DFT results

Crystal, Symmetry, Case, Method, Remark, Result
amorphous Sn41In39Zn20 oxide, -, -, r2SCAN with HSE06's shift, a learned potential made the glass, refractive index at a wavelength of 633 nm 2.105
rhombohedral Sm2Mn2Fe15, "R-3m, #166", -, r2SCAN, -, shear modulus of elasticity 48 GPa
tetragonal ordered InAs0.75Sb0.25, "P-4m2, #115", "point defect Te_As (site 2 of 2), 1 in every 12 substituted", mBEEF, doubtful: it includes the strain energy of another functional's geometry, ΔE_sub 0.07 eV
orthorhombic BaBe2Si2O7, "Pmn21, #31", "point defect Vac_O, Wyckoff position 4b at (0.13, 0.73, 0.86)", r2SCAN with HSE06 band edges, further charges may be stable, trap level Et − Ev (0/2+) 3.63 eV; trap depth Ec − Et (0/2+) 4.01 eV